Calculated properties

| Formula | Space group | Functional | Result |
|---|---|---|---|
| Ca2Ag3Al4Sn | P-4m2 | r2SCAN | E_hull 85 meV per atom; energy of cohesion 3.31 eV/atom; total density of states (TDOS) at EF 0.37 per eV per atom; bare electronic specific heat coefficient γ 8.6 mJ/(mol K²); crystal density 4.90 g cm⁻³; heat of formation with spin-orbit effects included -0.270 eV/atom |
| NbMnP2 | Pnma | r2SCAN | E_hull 42 meV per atom; energy of cohesion 4.90 eV/atom; total density of states (TDOS) at EF 0.29 per eV per atom; bare electronic specific heat coefficient γ 2.76 mJ/(mol K²); crystal density 5.94 g cm⁻³ |